HSE gives NbRh2 intermetallic [P63/mmc, No. 194] a unit cell volume (6 atoms) of 89.43 Å³. PET-OMAD-S (machine-learned potential) gives BaGa2Se2Te2 [Cccm, No. 66] a unit cell volume of 880.9 Å³, a number of formula units Z of 4 and a volume per atom of 31.46 Å³. PET-OMat-S (machine-learned potential) predicts that the barium calcium telluride BaCaTe2 [P4/mmm, No. 123] has a unit cell volume (4 atoms) of 157.2 Å³. MACE-MPA-0 (machine-learned potential) gives RuIrCo3 [I4mm] a unit cell volume of 124.2 Å³ and a number of formula units Z of 2.